Simulation summary

crystal	space group	functional	average volume of barium atoms by Bader partitioning [Å³]	average volume of dysprosium atoms by Bader partitioning [Å³]	average volume of iron atoms by Bader partitioning [Å³]	average volume of oxygen atoms by Bader partitioning [Å³]
triclinic BaDyFe4O7	P1	r2SCAN+U	24.3	13.5	10.8	14.2